Simulation summary

Task: estimate the r2SCAN result for Sr2CuGe2 (space group C2/m).
Answer: compression modulus 48 GPa

Q: What does SevenNet-l3i5 (machine-learned potential) give for Hf2CS (space group R3m)?
A: The compression modulus is 182 GPa.

Q: What does HSE06 give for CaSrSTe (space group R3m)?
A: The compression modulus is 44 GPa.

Task: estimate the r2SCAN result for ScHf2Al9 (space group P4/mmm).
Answer: compression modulus 107 GPa

Task: estimate the r2SCAN result for Sr2SiO4 (space group Imma).
Answer: compression modulus 114 GPa

Q: What does r2SCAN give for SnSbTe3 (space group P21/m)?
A: The compression modulus is 24 GPa.

Task: estimate the PET-OMat-S (machine-learned potential) result for Li2MgI4 (space group C2/m).
Answer: compression modulus 13 GPa

Task: estimate the r2SCAN result for MgO2 (space group Pbca).
Answer: compression modulus 141 GPa

Task: estimate the r2SCAN result for Ba8Au3 (space group R-3).
Answer: compression modulus 13 GPa

Task: estimate the PET-OMat-S (machine-learned potential) result for MgScCuAg3 (space group R3m).
Answer: compression modulus 80 GPa

Task: estimate the r2SCAN result for Lu(SeO3)F (space group P21/c).
Answer: compression modulus 75 GPa

Task: estimate the r2SCAN+U result for TaWO5 (space group P-1).
Answer: compression modulus 130 GPa

Task: estimate the r2SCAN result for BaAu2SnSe4 (space group Pban).
Answer: compression modulus 25 GPa

Task: estimate the r2SCAN result for La3ScSn12 (space group P4/mmm).
Answer: compression modulus 60 GPa

Task: estimate the r2SCAN+rVV10 result for CdCo3S4 (space group P3m1).
Answer: compression modulus 69 GPa

Q: What does SevenNet-l3i5 (machine-learned potential) give for ScNi2Pb (space group Fm-3m)?
A: The compression modulus is 99 GPa.

Task: estimate the r2SCAN result for MnNi6Al5 (space group Cmmm).
Answer: compression modulus 172 GPa

Q: What does PBEsol give for Pt8Cu2ZnHg (space group I4/mmm)?
A: The compression modulus is 233 GPa.

Task: estimate the AM05 result for PdGeTe (space group F-43m).
Answer: compression modulus 89 GPa

Q: What does r2SCAN give for ScZr7 (space group Immm)?
A: The compression modulus is 85 GPa.

Task: estimate the r2SCAN result for CoRu7 (space group P-6m2).
Answer: compression modulus 314 GPa

Task: estimate the r2SCAN+rVV10 result for Ba6Pd2As (space group C2/m).
Answer: compression modulus 13 GPa

Q: What does r2SCAN+rVV10 give for CaBiO(PO4) (space group P21/c)?
A: The compression modulus is 70 GPa.

Task: estimate the r2SCAN result for SrZnGa3 (space group I-4m2).
Answer: compression modulus 60 GPa